Computed values

| crystal | symmetry | functional | result | experiment |
|---|---|---|---|---|
| Sm3Ga | Pm-3m, #221 | r²SCAN | dimensionless electron–phonon coupling (EPC) strength λ 1.53; percentage of the electron-phonon coupling constant λ from the three lowest branches 46 %; Tc (superconducting, no 4f moments) 8.9 K; Tc (anisotropic gap, no 4f moments) 9.1 K; superconducting transition temperature from the McMillan equation without 4f moments 8.3 K; superconducting transition temperature from the Allen–Dynes equation without 4f moments 9.2 K | - |
| L12 Ni3Ge | - | r²SCAN | dimensionless electron–phonon coupling (EPC) strength λ 0.12; percentage of the electron-phonon coupling constant λ from the three lowest branches 50 %; critical temperature for superconductivity 0.00 K; anisotropic superconducting transition temperature 0.00 K; phonon-enhanced Sommerfeld coefficient 6.7 mJ/(K² mol of formula units); spin-summed density of states at the Fermi energy 0.63 per eV per atom | - |
| B19 MoIr | Pmma, #51 | PBEsol + spin-orbit coupling | dimensionless electron–phonon coupling (EPC) strength λ 0.45; percentage of the electron-phonon coupling constant λ from the three lowest branches 23 %; critical temperature for superconductivity 0.91 K; anisotropic superconducting transition temperature 1.1 K; McMillan Tc 1.0 K; Allen–Dynes Tc 1.0 K | superconducting temperature = 8.8 K (atomically ordered) |
| ZrTiTe4 | P2/m, #10 | r²SCAN | dimensionless electron–phonon coupling (EPC) strength λ 0.35; percentage of the electron-phonon coupling constant λ from the three lowest branches 20 %; critical temperature for superconductivity 0.00 K; anisotropic superconducting transition temperature 0.20 K; phonon-enhanced Sommerfeld coefficient 5.6 mJ/(K² mol of formula units); spin-summed density of states at the Fermi energy 0.29 per eV per atom | - |
| NiSb3 | Im-3, #204 | r²SCAN | dimensionless electron–phonon coupling (EPC) strength λ 0.42; percentage of the electron-phonon coupling constant λ from the three lowest branches 12 %; critical temperature for superconductivity 0.34 K; anisotropic superconducting transition temperature 0.42 K; McMillan Tc 0.40 K; Allen–Dynes Tc 0.40 K | - |
| Cu2Cd Laves phase | P6_3/mmc, #194 | r²SCAN | dimensionless electron–phonon coupling (EPC) strength λ 0.29; percentage of the electron-phonon coupling constant λ from the three lowest branches 16 %; critical temperature for superconductivity 0.00 K; anisotropic superconducting transition temperature 0.00 K; phonon-enhanced Sommerfeld coefficient 3.1 mJ/(K² mol of formula units); spin-summed density of states at the Fermi energy 0.34 per eV per atom | - |
| HfZr2C3 | P-3m1 | PBEsol + spin-orbit coupling | dimensionless electron–phonon coupling (EPC) strength λ 0.16; percentage of the electron-phonon coupling constant λ from the three lowest branches 16 %; critical temperature for superconductivity 0.00 K; anisotropic superconducting transition temperature 0.00 K; phonon-enhanced Sommerfeld coefficient 2.0 mJ/(K² mol of formula units); spin-summed density of states at the Fermi energy 0.12 per eV per atom | - |
| Sc3RhGaAl2Ge2 | Amm2 | r²SCAN | dimensionless electron–phonon coupling (EPC) strength λ 0.29; percentage of the electron-phonon coupling constant λ from the three lowest branches 16 %; critical temperature for superconductivity 0.00 K; anisotropic superconducting transition temperature 0.00 K; phonon-enhanced Sommerfeld coefficient 7.9 mJ/(K² mol of formula units); spin-summed density of states at the Fermi energy 0.29 per eV per atom | - |
| C15 ScFe2 | - | PBEsol | minority-spin electron-phonon coupling constant λ 0.25; transport e-ph coupling strength of minority-spin electrons 0.24 | - |
| D019 yttrium trialuminide | P6_3/mmc, #194 | r²SCAN | dimensionless electron–phonon coupling (EPC) strength λ 0.27; percentage of the electron-phonon coupling constant λ from the three lowest branches 23 %; critical temperature for superconductivity 0.00 K; anisotropic superconducting transition temperature 0.00 K; phonon-enhanced Sommerfeld coefficient 3.8 mJ/(K² mol of formula units); spin-summed density of states at the Fermi energy 0.32 per eV per atom | - |
| Sr2AgAl3 | Cm, #8 | r²SCAN | dimensionless electron–phonon coupling (EPC) strength λ 0.53; percentage of the electron-phonon coupling constant λ from the three lowest branches 28 %; critical temperature for superconductivity 1.4 K; anisotropic superconducting transition temperature 1.6 K; McMillan Tc 1.6 K; Allen–Dynes Tc 1.6 K | - |
| NdRh2P2 | P4/nmm | r²SCAN | dimensionless electron–phonon coupling (EPC) strength λ 0.55; percentage of the electron-phonon coupling constant λ from the three lowest branches 17 %; Tc (superconducting, no 4f moments) 2.3 K; Tc (anisotropic gap, no 4f moments) 3.2 K; superconducting transition temperature from the McMillan equation without 4f moments 2.6 K; superconducting transition temperature from the Allen–Dynes equation without 4f moments 2.7 K | - |